DFT results

SnHfZn2O6 (P2_1/c) was studied in HSE06 (remark: doubtful: it includes the strain energy of another functional's geometry), where its ZnHfO3–ZnSnO3 mixing energy (Pnma endmembers as reference) equals -0.631 meV/atom.